DFT results

| crystal | space group | system | method | remark | result |
|---|---|---|---|---|---|
| Sc2VInN | P4/mmm | - | r2SCAN | - | volume-normalised absorption cross-section of a small spherical particle in water over 400–700 nm 13 μm²/μm³; volume-normalised absorption cross-section of a small spherical particle in water over 700–1350 nm 5.2 μm²/μm³ |
| indium gallium antimonide InGa6Sb7 | P1 | B substitutional on Ga (site 1 of 3), substituted fraction x = 1/12 | PET-MAD-S 1.6 (machine-learned potential) | - | substitution energy 1.77 eV |
| Nd2AuP2O | C2/m | - | r2SCAN | - | volume-normalised absorption cross-section of a small spherical particle in water over 400–700 nm 8.9 μm²/μm³; volume-normalised absorption cross-section of a small spherical particle in water over 700–1350 nm 2.7 μm²/μm³ |
| (010)-oriented Sr2Ni2As2N surface | C2/m | 5.9 Å thin film | HSE06 | - | computed electronic band gap 0.00 eV |
| TiW intermetallic | Cmmm | - | r2SCAN | - | rigidity modulus 54.8 GPa; Young's modulus (Y) 151 GPa; lateral contraction ratio ν 0.37; theoretical density 12 g cm⁻³; bulk modulus of elasticity 196 GPa; A^U 0.63 |
| ordered Hg0.5Zn0.5S | Pna21 | temp. 300 K | r2SCAN | - | κ_ph 1.2 W/m-K; isotopically pure κ_ph 1.2 W/m-K; polycrystalline lattice thermal conductivity (100 nm grain size) 0.84 W/m-K; lattice heat diffusivity 0.71 mm²/s; volumetric specific heat at constant volume 1.70 MJ/(m³ K); heat-capacity-weighted anharmonic linewidth (% of frequency) 2.9 |
| Sc2Au4Cu2B | I4/mmm | - | HSE06 | - | formation energy -0.26 eV atom⁻¹ |
| SrZn2GaSn | I4mm | - | r2SCAN | - | electronic density of states N(E_F) with SO coupling 0.23 per eV per atom |
| rubidium silver carbide RbAgC2 | P4/mmm | - | MACE-MPA-0 (machine-learned potential) | - | lowest zone-centre optic mode frequency (negative when imaginary) 47.17 cm-1 |
| Sr2Ag2Al intermetallic | Fdd2 | - | r2SCAN | - | formation energy -0.28 eV atom⁻¹ |
| I4/mmm NbPd3(001) on P-3m1 CaMg2Sb2(0001) | - | - | r2SCAN+rVV10 with HSE06 band edges | this method failed a lab check: a barrier's change between two metals on one substrate | n-type Schottky barrier height 0.362 eV; p-type Schottky barrier height 0.813 eV |
| La2SiO5 (010)/CaMg2Sb2 (0001) stack | - | - | r2SCAN+rVV10 with HSE06 band edges | - | band offset VBM(La2SiO5) − VBM(CaMg2Sb2) -4.15 eV; band offset CBM(La2SiO5) − CBM(CaMg2Sb2) 0.916 eV |
| NiRh2Sn4 intermetallic | C2/m | - | r2SCAN | - | ρλ product along the least favorable axis 27.9 ×10⁻¹⁶ Ω m² |
| C3H6BiN9O | P21/c | - | r2SCAN+rVV10 | - | exfoliation energy 13.8 meV/Å²; energy of exfoliation 12 meV/atom; IE (monolayer) 5.40 eV |
| double perovskite Ba2MgWO6 | Fm-3m | O vacancy | r2SCAN with HSE06 band edges | further charges may be stable | PL FWHM (300 K, hole capture, initial charge +1) 0.62 eV |
| lithium lanthanum sulfide LiLaS2 | P21/c | - | r2SCAN | - | per-axis rms displacement of Li atoms from equilibrium at 0 K 0.097 Å; per-axis rms displacement of La atoms from equilibrium at 0 K 0.036 Å; per-axis rms displacement of S atoms from equilibrium at 0 K 0.054 Å |